According to r²SCAN, Ba3Ag4In2 (space group C2/m) has an average Bader charge of Ba of 1.22 e, an average Bader charge of Ag of -0.76 e and an average Bader charge of In of -0.31 e.

According to r²SCAN, Cs2Tl3F5 (space group C2/m) has an average Bader charge of Cs of 0.89 e, an average Bader charge of Tl of 0.81 e and an average Bader charge of F of -0.84 e.

At the r2SCAN+rVV10 level, monoclinic La6As3SeS2 (space group C2/m, no. 12) shows an average Bader charge of La of 1.63 e, an average Bader charge of As of -1.77 e, an average Bader charge of Se of -1.44 e and an average Bader charge of S of -1.51 e.

According to r²SCAN, monoclinic Ti6Sn2ON (space group C2/m, no. 12) has an average Bader charge of Ti of 1.12 e, an average Bader charge of Sn of -1.66 e, an average Bader charge of O of -1.50 e and an average Bader charge of N of -1.94 e.

At the r2SCAN+U level, monoclinic NiMnIO6 (space group C2/c, no. 15) shows an average Bader charge of Ni of 1.38 e, an average Bader charge of Mn of 1.89 e, an average Bader charge of I of 3.61 e and an average Bader charge of O of -1.15 e.

At the r²SCAN level, monoclinic Au2ZnGa (space group C2/c, no. 15) shows an average Bader charge of Au of -0.63 e, an average Bader charge of Zn of 0.59 e and an average Bader charge of Ga of 0.67 e.

At the r²SCAN level, CsK2Ga9 (space group I-4m2) shows an average Bader charge of Cs of 0.63 e, an average Bader charge of K of 0.78 e and an average Bader charge of Ga of -0.24 e.

According to r²SCAN, tetragonal Cu4CrSe4 (space group I-42m, no. 121) has an average Bader charge of Cu of 0.43 e, an average Bader charge of Cr of 1.08 e and an average Bader charge of Se of -0.70 e.